Formula	Space group	Method	Zero-point energy from a machine-learned potential [meV per atom]
F6 Sn1 Ti1	P1, #1	a learned potential, harmonic, on a structure that the potential relaxed and DFT didn't	51.3